GGA-PBEsol predicts that SnC (space group P63mc) has a cell volume V of 255.0 Å³ and a number of atoms in the cell of 16.
r²SCAN+rVV10 predicts that YLa2P2 (space group P4/mbm) has a volume of the conventional unit cell (10 atoms) of 254.6 Å³ and a volume per atom of 25.46 Å³.
r²SCAN predicts that Ga2Ge7 (space group P-3m1) has a conventional cell volume (Z = 2) of 412.0 Å³.
r²SCAN predicts that La3Al (space group Pm-3m) has a unit cell volume (Z = 1) of 123.8 Å³ and a volume per atom of 30.96 Å³.
r²SCAN gives TlGa4AlP6 (space group P3m1) a cell volume V of 256.6 Å³ and a number of atoms in the cell of 12.
GGA-PBEsol predicts that NbZrN (space group P4/nmm) has a unit cell volume of 84.74 Å³, a number of atoms in the cell of 6 and a volume per atom of 14.12 Å³.
r²SCAN predicts that CrBa2SbO6 (space group Fm-3m) has a unit cell volume (40 atoms) of 524.1 Å³ and a volume per atom of 13.10 Å³.
r²SCAN gives MgRb6Cl8 (space group Fm-3m) a unit cell volume of 2174 Å³, a number of atoms in the cell of 60 and a volume per atom of 36.23 Å³.
SCAN+rVV10 gives AlAgS2 (space group P3m1) a conventional cell volume of 72.19 Å³, a number of formula units Z of 1 and a volume per atom of 18.05 Å³.
r²SCAN predicts that RbAg2PS4 (space group I-42m) has a conventional cell volume (Z = 2) of 373.6 Å³.
GGA-PBEsol gives AlGa2In3P6 (space group C2) a unit cell volume (24 atoms) of 544.2 Å³.
GGA-PBE predicts that Mg3ScLa4 (space group Cmmm) has a unit cell volume of 497.9 Å³ and a number of atoms in the cell of 16.
PBE+D3(BJ) gives 4H-ZnS (space group P63mc) a unit cell volume of 158.7 Å³, a number of atoms in the cell of 8 and a volume per atom of 19.83 Å³.
r²SCAN+SOC predicts that SnPt2Rh (space group P4/mmm) has a unit-cell volume (4 atoms) of 63.30 Å³.
GGA-PBE gives HgMgSeTe (space group Pmm2) a volume of the conventional unit cell of 128.3 Å³ and a number of formula units Z of 1.
GGA-PBEsol predicts that NbMn (space group Cmmm) has a unit cell volume (Z = 2) of 56.07 Å³.
r²SCAN gives Nb2Sr3As4 (space group Pmc21) a volume of the unit cell (Z = 2) of 481.1 Å³.
optB88-vdW predicts that VRu2Si (space group Fm-3m) has a unit-cell volume (16 atoms) of 209.4 Å³.
r²SCAN predicts that La2AgAuSn2 (space group P3m1) has a conventional cell volume (Z = 1) of 159.4 Å³.
r²SCAN predicts that hexagonal MnPtGa (space group P63/mmc) has a volume of the unit cell (Z = 2) of 90.66 Å³.
SevenNet-l3i5 (machine-learned potential) gives Ge7Sn (space group P3m1) a cell volume of 201.2 Å³ and a number of atoms in the cell of 8.
rMS-RPBEl predicts that NiCuCaP2 (space group I-4m2) has a conventional cell volume (Z = 2) of 148.7 Å³.
PET-MAD-S 1.6 (machine-learned potential) predicts that Al3Ga3NP3As2 (space group Pm) has a unit cell volume of 231.6 Å³ and a number of formula units Z of 1.
PET-OMAD-S (machine-learned potential) gives K (space group Im-3m) a volume of the unit cell of 141.2 Å³ and a number of atoms in the cell of 2.
r²SCAN gives WZrC2 (space group Pnma) a unit cell volume of 188.5 Å³ and a number of atoms in the cell of 16.
MACE-MPA-0 (machine-learned potential) gives MnCd3S2Se2 (space group R-3m) a unit cell volume (hexagonal axes, 24 atoms) of 515.4 Å³.
r²SCAN-L gives Ru2MnSb (space group Fm-3m) a unit cell volume of 241.9 Å³ and a number of formula units Z of 4.
PET-MAD-S 1.6 (machine-learned potential) gives AlSc3N4 (space group Cmmm) a cell volume of 169.3 Å³ and a number of atoms in the cell of 16.
GGA-PBEsol predicts that Sc5Se4S (space group I4/m) has a volume of the unit cell of 383.2 Å³ and a number of formula units Z of 2.
OFR2 predicts that Ti2Si (space group P-62m) has a unit-cell volume (Z = 3) of 139.2 Å³ and a volume per atom of 15.46 Å³.
r²SCAN gives Mo5Ti3C3 (space group P4/mmm) a unit cell volume of 141.9 Å³ and a number of formula units Z of 1.
HSE predicts that Cd3Ni2Co (space group P4/mmm) has a conventional cell volume (Z = 1) of 88.25 Å³.